Computed values

Calculations on Fr3Cu2AgSb2 [C2/m] with PET-MAD-S 1.6 (machine-learned potential) yield a volume of the conventional unit cell (Z = 2) of 585.9 Å³.

With DFT (r2SCAN), we obtain for Lu2TiO5 [Ama2] a unit cell volume of 445.1 Å³, a number of atoms in the cell of 32 and a volume per atom of 13.91 Å³.

Calculations on tetragonal ordered Mg0.5Zn0.5O [P-4m2] with DFT (PBEsol) yield a conventional cell volume of 47.40 Å³ and a number of atoms in the cell of 4.

With r2SCAN-L, we obtain for tetragonal GaPdMg5 [P4/mmm] a unit cell volume of 138.3 Å³ and a number of atoms in the cell of 7.

With r2SCAN+rVV10, we obtain for Rb2GeS3 [C2/m] a unit-cell volume (Z = 4) of 719.0 Å³.

Calculations on alpha-CrF4 with r2SCAN+U yield a unit cell volume of 255.2 Å³ and a number of formula units Z of 4.

With DFT (r2SCAN), we obtain for tetragonal Ni15NbGe4 [P4/mmm] a cell volume V of 224.6 Å³, a number of formula units Z of 1 and a volume per atom of 11.23 Å³.

Calculations on Cu3Au-type PdCu3 with DFT (PBE) yield a conventional cell volume (4 atoms) of 51.54 Å³.